Formula	Space group	Theory	Result
TaNi6Cu	P-6m2	r2SCAN	cell volume V (8 atoms) 90.88 Å³
CaCo3SiGe3O12	R-3	HSE06	cell volume V (hexagonal axes, Z = 3) 556.6 Å³
HgIn2PbCl4	C2/m	HSE06	cell volume V (Z = 2) 517.4 Å³
Fe2(TeO3)3	Pnma	r2SCAN+U	cell volume V 743.7 Å³; number of atoms in the cell 56; volume per atom 13.28 Å³